Calculated properties

Q: What does SevenNet-0 (machine-learned potential) give for Bi2RuFeO6 (R3, No. 146)?
A: The volume of the conventional unit cell (hexagonal axes, Z = 3) is 394.8 Å³.

Q: What does r²SCAN+U+rVV10 give for MnGaIBr4 (P-1, No. 2)?
A: The volume of the conventional unit cell (14 atoms) is 450.9 Å³.

Task: estimate the hybrid DFT (HSE06) result for BaSr2Zn3O6 (C2, No. 5).
Answer: volume of the conventional unit cell (24 atoms) 378.5 Å³

Task: estimate the DFT-PBEsol result for NiPtF6 (P312, No. 149).
Answer: volume of the conventional unit cell 91.08 Å³ and number of formula units Z 1

Q: What does DFT (r2SCAN) give for Mn6CN (R-3, No. 148)?
A: The volume of the conventional unit cell (hexagonal axes) is 285.4 Å³ and the number of atoms in the cell is 24.

Q: What does DFT-PBEsol give for BaCa3S4 (Cmmm)?
A: The volume of the conventional unit cell is 395.7 Å³ and the number of formula units Z is 2.

Task: estimate the DFT-PBEsol result for K2CdSiSe4 (I-4, No. 82).
Answer: volume of the conventional unit cell (16 atoms) 467.3 Å³

Q: What does r²SCAN+rVV10 give for Cs4OF2 (Pbam, No. 55)?
A: The volume of the conventional unit cell is 396.9 Å³ and the number of formula units Z is 2.